Computed values

At the DFT (PBEsol) level, Ba2AuO2Cl (R-3m) (+1% biaxial strain in the (11-20) plane) shows an εs of 9.4.
According to r2SCAN meta-GGA, O₂Sc₂Se (P6₃/mmc) has an εs of 17.4.
According to r2SCAN meta-GGA, Ba₄SSe₃ (Cmmm) (-1.2% biaxial strain parallel to (100)) has an εs of 12.4.
At the DFT (PBEsol) level, the copper bismuth oxide CuBiO₂ (P6₃/mmc) (remark: doubtful) shows an εs of 52.7.
At the r2SCAN+U and HSE06 level, CuMnO₆Sb (P4₂nm) shows an εs of 16.3.
According to DFT (PBEsol), the thallium rubidium potassium chloride TlRbK₂Cl₄ (P2/m) has an εs of 8.6.
At the r2SCAN and r2SCAN+rVV10 level, hexagonal trirubidium antimonide (P6₃/mmc) shows an εs of 11.9.
At the DFT (PBEsol) level, the barium yttrium oxide Ba₂Y₂O₅ (C2/m) shows an εs of 17.4.
According to r2SCAN meta-GGA, NaO₆ScSi₂ (C2/c) has an εs of 8.1.
At the r2SCAN meta-GGA level, the hafnium nickel bismuth antimonide Hf₃Ni₄Bi₂Sb₂ (I4̄2m) shows an εs of 22.4.
According to r2SCAN meta-GGA, As₅Hg₄P₃ (P1) (remark: doubtful) has an εs of 18.3.
According to DFT (PBEsol), GeMg₂Te₄ (I4̄2m) (remark: doubtful) has an εs of 10.0.
At the r2SCAN meta-GGA level, Zn3Ga2Se6 (R3) shows an εs of 9.7.
At the r2SCAN and HSE06 level, GdBiO4 (P21/c) shows an εs of 18.2.
At the DFT (PBEsol) level, the thallium silver selenide TlAgSe (P4/nmm) (remark: doubtful) shows an εs of 39.7.
At the r2SCAN and r2SCAN+rVV10 level, intermetallic Ba₂MgBi₂ (Cmc2₁) shows an εs of 16.2.
According to r2SCAN and r2SCAN+rVV10, O₃SbTl (P3̄1c) has an εs of 10.6.
According to DFT (PBEsol), CsRb2At3 (P-3m1) (+1% biaxial strain in the (0001) plane) has an εs of 5.7.
At the DFT (PBEsol) level, Cu₂F₂SSeSr₂ (P4mm) shows an εs of 13.1.
At the DFT (PBEsol) level, Be2LiGaSe4 (I-42m) shows an εs of 8.7.
According to r2SCAN meta-GGA, ScRhZn4 (F-43m) (remark: doubtful) has an εs of 55.2.
At the DFT-LDA level, the magnesium calcium oxide MgCaO₂ (R3̄m) shows an εs of 12.9.
At the DFT (PBEsol) level, KRbSe₄SrZn₂ (Cm) shows an εs of 10.6.
At the r2SCAN+U and HSE06 level, the magnesium cobalt chromium oxide MgCoCr₄O₈ (I4̄m2) shows an εs of 9.1.
According to r2SCAN and HSE06, the gadolinium bismuth oxide Gd₃Bi₅O₁₂ (I4̄3m) has an εs of 18.4.
At the DFT (PBEsol) level, the scandium yttrium aluminum nitride Sc₂YAlN₄ (P3m1) shows an εs of 14.3.
According to SG4, the lutetium rhodium hydride LuRhH₆ (R3̄m) has an εs of 39.7.
According to r2SCAN+U and HSE06, V3Mo(PO4)6 (P1) has an εs of 17.2.
At the r2SCAN+U and HSE06 level, the manganese platinum fluoride MnPtF₆ (R3̄) shows an εs of 5.3.
According to r2SCANh, O₄PoTi (P2/c) has an εs of 129.5.
At the r2SCANh level, As₂OSr₄ (I4/mmm) shows an εs of 32.4.
At the r2SCAN and PBEsol+U level, manganese selenogallate (I4̄) shows an εs of 10.0.